Calculated properties

DFT (PBEsol) predicts that AgHF2 (space group R-3m, #166) has a volume of the unit cell (hexagonal axes) of 167.1 Å³ and a number of formula units Z of 3.
DFT (PBEsol) predicts that SrMgZn2H7F (space group Amm2, #38) has a cell volume V of 260.4 Å³ and a number of formula units Z of 2.
r2SCAN meta-GGA predicts that BaZn2Si2 (space group I4/mmm, #139) has a unit cell volume (10 atoms) of 204.3 Å³.
DFT (PBE) predicts that HfZrNbN3 (space group P3m1, #156) has a unit-cell volume (6 atoms) of 69.34 Å³.
DFT (PBEsol) gives CeNi2Zn (space group Fm-3m) a cell volume V of 248.0 Å³ and a number of formula units Z of 4.
DFT (PBEsol) gives Y2TiInN (space group P4/mmm, #123) a cell volume V (Z = 1) of 96.14 Å³ and a volume per atom of 19.23 Å³.
r²SCAN+U+rVV10 gives Zn2MnI6 (space group C2/m, #12) a unit cell volume (18 atoms) of 640.6 Å³.
r2SCAN meta-GGA predicts that Sr2Pt4BiSb3 (space group P-4m2) has a cell volume (Z = 1) of 239.1 Å³.
DFT (PBEsol) gives Mg3Hg2Se2Te3 (space group Imm2, #44) a unit cell volume (20 atoms) of 627.0 Å³.
r2SCAN meta-GGA predicts that Cu2ScAlO4 (space group P-3m1, #164) has a volume of the unit cell (Z = 1) of 90.46 Å³.
r2SCAN meta-GGA gives Hf2Al4C5 (space group R-3m) a unit cell volume (hexagonal axes, Z = 3) of 389.7 Å³.
DFT (PBEsol) gives AlGaF6 (space group R-3, #148) a volume of the unit cell (hexagonal axes) of 272.0 Å³, a number of formula units Z of 3 and a volume per atom of 11.33 Å³.
PET-OMat-S (machine-learned potential) gives Ca4H6BrCl (space group C2/m) a unit-cell volume of 354.4 Å³ and a number of atoms in the cell of 24.
DFT (PBE) predicts that SnGe2 (space group P-6m2, #187) has a unit cell volume (12 atoms) of 334.4 Å³ and a volume per atom of 27.87 Å³.
MACE-MPA-0 (machine-learned potential) predicts that AlTaO4 (space group C2/m, #12) has a cell volume (24 atoms) of 292.5 Å³ and a volume per atom of 12.19 Å³.
r²SCAN+rVV10 gives zinc-blende AlAs (space group F-43m) a volume of the unit cell (8 atoms) of 181.8 Å³ and a volume per atom of 22.73 Å³.
r2SCAN meta-GGA gives Zr2NbCN2 (space group Imm2, #44) a cell volume V (Z = 2) of 142.9 Å³ and a volume per atom of 11.91 Å³.
r²SCAN+rVV10 gives RbMgBr3 (space group P63/mmc, #194) a unit-cell volume (Z = 2) of 304.2 Å³.
EAM (force field) gives Co2PdPtCu4 (space group P4mm) a unit cell volume of 98.96 Å³ and a number of atoms in the cell of 8.
r2SCAN meta-GGA predicts that YScGa2O6 (space group R3, #146) has a unit cell volume (hexagonal axes) of 337.3 Å³ and a number of formula units Z of 3.
r2SCAN meta-GGA predicts that C15 HfW2 (space group Fd-3m) has a unit-cell volume (24 atoms) of 436.5 Å³.
DFT (PBE) predicts that Zr9CoNi6In14 (space group Fm-3m, #225) has a volume of the conventional unit cell of 2402 Å³ and a number of atoms in the cell of 120.
DFT-LDA predicts that Cd3F2Br4 (space group I4/mmm, #139) has a volume of the conventional unit cell of 521.0 Å³ and a number of formula units Z of 2.
r²SCAN+rVV10 gives Tl2InUS4 (space group P2/m) a unit cell volume (Z = 1) of 205.9 Å³ and a volume per atom of 25.74 Å³.